r2SCAN+U predicts that Ca2Fe7O11 [C2/m] has a magnetic moment per formula unit of 0.00 μB.

LDA (VWN) predicts that CrOCl [P2/c] has a magnetic moment per formula unit of 0.00 μB.

r2SCAN meta-GGA predicts that TlNiO3 [Pnma] has a magnetic moment per formula unit of 1.0 μB.

r2SCAN meta-GGA gives ScZrTi2N4 [R-3m] a magnetic moment per formula unit of 0.00 μB.